We ran r2SCAN with the coupling to phonons on tetragonal Nb3B2 (#127) and found that its Sommerfeld coefficient γ in r2SCAN, with any correction for spin-orbit coupling is 3.86 mJ/(mol K²). When hexagonal LaPd5 (#191) is calculated with r2SCAN with the coupling to phonons, the Sommerfeld coefficient γ in r2SCAN, with any correction for spin-orbit coupling is 28.11 mJ/(mol K²). We ran r2SCAN with the coupling to phonons on NaCl-type ScSe (spin-orbit: if heavy) and found that its Sommerfeld coefficient γ in r2SCAN, with any correction for spin-orbit coupling is 7.05 mJ/(mol K²). When rhombohedral Fe4RuSi5 (#166) (spin-orbit: if heavy) is calculated with r2SCAN with the coupling to phonons, the Sommerfeld coefficient γ in r2SCAN, with any correction for spin-orbit coupling is 1.54 mJ/(mol K²). When cubic NiRuBe2 (#225) (spin-orbit: if heavy) is calculated with r2SCAN with the coupling to phonons, the Sommerfeld coefficient γ in r2SCAN, with any correction for spin-orbit coupling is 6.46 mJ/(mol K²). When Y2ZrPd3Al3 (Amm2) is calculated with r2SCAN with the coupling to phonons, the Sommerfeld coefficient γ in r2SCAN, with any correction for spin-orbit coupling is 21.74 mJ/(mol K²).